LDA predicts that a neutral Ar interstitial in Cu2ZnGeS2Se2 (Fmm2) (40-atom cell, from the pure elements) (remark: doubtful: it includes the strain energy of another functional's geometry) has an energy of formation of 3.0 eV. LAK predicts that neutral interstitial O (Oᵢ) in strontium nitride (SrN₆) (Fddd, orthorhombic) (N-rich limit, 56-atom supercell) (remark: doubtful: it includes the strain energy of another functional's geometry) has an energy of formation of 0.9 eV. r²SCAN+rVV10 gives a neutral vacancy on the O sublattice (V(O)) in Bi₂Sr₂O₂Te₃ (C2/m, monoclinic) (O-rich) an energy of formation of 3.9 eV. r²SCAN+rVV10 predicts that a neutral vacancy on the O sublattice (V(O)) in claudetite (As₂O₃) (Wyckoff position 4e at (0.14, 0.22, 0.57), O-rich limit) has an energy of formation of 3.1 eV. LDA predicts that a neutral vacancy on the Nb sublattice (V(Nb)) (site 6 of 8) in Nb₄AsP₃ (Pm, monoclinic) (32-site supercell, all Δμ = 0 relative to the elemental phases) (remark: doubtful: it includes the strain energy of another functional's geometry) has an energy of formation of 4.6 eV. r²SCAN+U gives a neutral vacancy on the O sublattice (V(O)) in double perovskite TiNiLa₂O₆ (Wyckoff position 4e at (0.25, 0.72, 0.46), O-rich limit) an energy of formation of 6.0 eV. HSE06 gives a neutral vacancy on the Te sublattice (V(Te)) in a sheet of SiBiTe₃ (30-site supercell, all Δμ = 0 relative to the elemental phases) an energy of formation of 1.7 eV. PBEsol gives a neutral O vacancy (next to 2 Li, 1 Nb and 1 Ta) in Li2TaNbO6 (Pmm2) (40-atom cell, from the pure elements) (remark: doubtful) an energy of formation of 5.8 eV. OFR2 predicts that neutral interstitial N (Nᵢ) in zirconium rhodium silicide (Zr₂Rh₃Si) (R3̄m, rhombohedral) (24-site supercell, all Δμ = 0 relative to the elemental phases) (remark: doubtful: it includes the strain energy of another functional's geometry) has an energy of formation of -0.4 eV. PBEsol predicts that neutral interstitial Li (Liᵢ) in scandium gold oxide (ScAuO₃) (Cmmm, orthorhombic) (30-site supercell, all Δμ = 0 relative to the elemental phases) has an energy of formation of -1.9 eV. TM gives a neutral Li interstitial in MoO3 (Pnna) (32-atom cell, Mo-rich) (remark: doubtful: it includes the strain energy of another functional's geometry) an energy of formation of -2.4 eV. r2SCAN predicts that a neutral vacancy on the Os sublattice (V(Os)) in filled skutterudite Os₄NdSb₁₂ (Os-rich) has an energy of formation of 1.4 eV. r²SCAN+rVV10 predicts that a neutral vacancy on the O sublattice (V(O)) in NbTlOBr₄ (C2, monoclinic) (O-rich) has an energy of formation of 4.8 eV. r2SCAN predicts that a neutral vacancy on the Hf sublattice (V(Hf)) in hafnium tin oxide (HfSnO₄) (Cmmm, orthorhombic) (Hf-rich) has an energy of formation of 17.6 eV. HSE06 gives a neutral vacancy on the Co sublattice (V(Co)) (next to 4 Co, 4 Ir and 4 Ru) in intermetallic TaRu₃IrCo₃ (P4̄m2, tetragonal) (32-site supercell, all Δμ = 0 relative to the elemental phases) (remark: doubtful: it includes the strain energy of another functional's geometry) an energy of formation of 1.3 eV. PBEsol+D3(BJ) predicts that a neutral Al antisite on the As site (Al(As)) (next to 2 Al and 2 Ga) in AlGa₄P₃As₂ (Cm, monoclinic) (30-site supercell, all Δμ = 0 relative to the elemental phases) (remark: doubtful: it includes the strain energy of another functional's geometry) has an energy of formation of 3.4 eV. r2SCAN gives a neutral vacancy on the P sublattice (V(P)) (site 1 of 6) in Al₄GaB₃P₈ (Cm, monoclinic) (32-site supercell, all Δμ = 0 relative to the elemental phases) an energy of formation of 2.5 eV.